Calculated properties

formula & symmetry & method & remark & result \\
\hline
Mn2Ni3P3 & I4/mmm & r2SCAN meta-GGA & - & volume of the unit cell 414.4 Å³; number of formula units Z 4 \\
TiVC & I$\bar{4}$m2, No. 119 & r2SCAN meta-GGA & - & volume of the unit cell (Z = 4) 146.6 Å³ \\
CaSnAs$_2$O$_8$ & C2/m, No. 12 & DFT (PBEsol) & - & volume of the unit cell (24 atoms) 326.3 Å³ \\
RaLaCo2O5 & C2/m & r2SCAN+U & - & volume of the unit cell 505.8 Å³; number of atoms in the cell 36 \\
Pd$_4$ZnO$_8$ & R$\bar{3}$m, No. 166 & DFT (PBEsol) & - & volume of the unit cell (hexagonal axes, Z = 3) 482.9 Å³ \\
Ba$_2$OTe & P3m1, No. 156 & MACE-MPA-0 (machine-learned potential) & - & volume of the unit cell (Z = 1) 161.6 Å³ \\
Co$_2$Ag & I4/mmm, No. 139 & SevenNet-0 (machine-learned potential) & doubtful: it relaxed to a cell whose proportions differ from the given one's by over 8% & volume of the unit cell 78.48 Å³; number of formula units Z 2 \\
MgCN$_2$ & C2/m, No. 12 & DFT (PBEsol) & - & volume of the unit cell (8 atoms) 86.57 Å³ \\
Sn$_5$Se$_7$ & C2/m, No. 12 & DFT (PBEsol) & - & volume of the unit cell (Z = 2) 623.5 Å³; volume per atom 25.98 Å³ \\
InAsS3 & Cmc21 & MACE-MPA-0+D3(BJ) (machine-learned potential) & - & volume of the unit cell 432.6 Å³; number of atoms in the cell 20 \\
BaSrTi$_2$O$_6$ & R3m, No. 160 & r2SCAN meta-GGA & - & volume of the unit cell (hexagonal axes) 374.7 Å³; number of atoms in the cell 30; volume per atom 12.49 Å³ \\
KBiHf$_2$O$_6$ & I$\bar{4}$2m, No. 121 & LDA+U & - & volume of the unit cell 260.6 Å³; number of atoms in the cell 20; volume per atom 13.03 Å³ \\
TiAlBr$_6$ & R$\bar{3}$, No. 148 & MACE-MPA-0 (machine-learned potential) & - & volume of the unit cell (hexagonal axes) 653.0 Å³; number of atoms in the cell 24 \\
beta-Sn-type InSb & - & r2SCAN meta-GGA & - & volume of the unit cell 110.3 Å³; number of formula units Z 2; volume per atom 27.58 Å³ \\
Ge$_2$Zn$_2$SeTe$_3$ & P4/mmm, No. 123 & DFT (PBE) & - & volume of the unit cell 195.7 Å³; number of atoms in the cell 8 \\
CoNi$_3$Si$_4$ & R3, No. 146 & DFT (PBE) & - & volume of the unit cell (hexagonal axes) 270.8 Å³; number of formula units Z 3; volume per atom 11.28 Å³ \\
Na$_2$Ba$_2$UO$_2$S$_4$ & P$\bar{1}$, No. 2 & r2SCAN meta-GGA & - & volume of the unit cell (Z = 1) 257.6 Å³ \\
HfV$_3$P$_2$ & I4mm, No. 107 & HSE06 hybrid DFT & - & volume of the unit cell (12 atoms) 165.6 Å³ \\
In & Fm$\bar{3}$m, No. 225 & rSCAN & - & volume of the unit cell (4 atoms) 104.7 Å³ \\
BeIn$_2$Se$_4$ & I$\bar{4}$, No. 82 & r2SCAN+rVV10 & - & volume of the unit cell (Z = 2) 351.7 Å³ \\
NiTa2Ge2 & C2/m & r2SCAN meta-GGA & - & volume of the unit cell (Z = 4) 298.9 Å³; volume per atom 14.95 Å³ \\
BaAlSiN$_3$ & P2$_1$, No. 4 & r2SCAN meta-GGA & - & volume of the unit cell (Z = 2) 152.8 Å³ \\
KAgTiF$_6$ & P312, No. 149 & DFT-LDA & - & volume of the unit cell 141.2 Å³; number of formula units Z 1 \\
Li$_2$FeS$_2$ & Pc, No. 7 & r2SCAN meta-GGA & - & volume of the unit cell 174.2 Å³; number of atoms in the cell 10; volume per atom 17.42 Å³ \\